Within PBE, Ca2NiB2N2 (P-4m2) is found to have a crystal density of 3.40 g/cm3, an E_compound − E_competing phases of 171 meV/atom, a cohesive energy per atom of 5.25 eV atom⁻¹ and a density of states at the Fermi energy of 0.12 per eV per atom. Within PBE, K2CrSe2 (Cmcm, no. 63) is found to have a crystal density of 3.14 g/cm3, an E_compound − E_competing phases of 102 meV/atom and a cohesive energy per atom of 3.02 eV atom⁻¹. V2Ru4SiAs (P4/mmm, no. 123) was studied in r2SCAN, where its crystal density equals 9.56 g/cm3, its cohesive energy per atom equals 5.69 eV atom⁻¹ and its density of states at the Fermi energy equals 0.21 per eV per atom. Within r²SCAN+rVV10, CsPbAs (Imm2, no. 44) is found to have a crystal density of 6.08 g/cm3 and a cohesive energy per atom of 2.75 eV atom⁻¹. FeAu(CN)3 (P21/m, no. 11) was studied in r2SCAN, where its crystal density equals 4.37 g/cm3, its E_compound − E_competing phases equals 455 meV/atom and its cohesive energy per atom equals 5.25 eV atom⁻¹. Pt2BeGa2Si (R3m, no. 160) was studied in r2SCAN, where its crystal density equals 9.87 g/cm3 and its density of states at the Fermi energy equals 0.345 per eV per atom. Within r2SCAN, OsTeBr (P-3m1) is found to have a crystal density of 8.37 g/cm3, an E_compound − E_competing phases of 354 meV/atom and a cohesive energy per atom of 3.78 eV atom⁻¹. Sr5Ga5Si3H2 (R3m, no. 160) was studied in r2SCAN, where its crystal density equals 4.21 g/cm3, its E_compound − E_competing phases equals 30 meV/atom, its cohesive energy per atom equals 3.36 eV atom⁻¹ and its density of states at the Fermi energy equals 0.27 per eV per atom.